the KScMo2O8 (0001) surface [P-3m1] (terminated by half a plane of KO2 over Mo) was studied in DFT (r2SCAN), where its outer atoms move out from slab middle (O) equals -0.02 Å and its outer atoms move out from slab middle (K) equals -0.10 Å. Within r²SCAN+rVV10, the Ba4CaS5 (10-110) surface [R-3m] (terminated by Ba4CaS5 over Ba4CaS5) is found to have an outer atoms move out from slab middle (Ba) of 0.01 Å and an outer atoms move out from slab middle (Ca) of -0.30 Å. Within DFT (r2SCAN), the Ba2Ga2SiO7 (100) surface [P21] (terminated by half a plane of Ba over O) is found to have an outer atoms move out from slab middle (Ba) of -0.35 Å. The (001) surface of AgIn3P2Te2 [P-4m2] (ending in half a plane of Ag over Te) was studied in r²SCAN+rVV10, where its outer atoms move out from slab middle (Ag) equals -1.43 Å.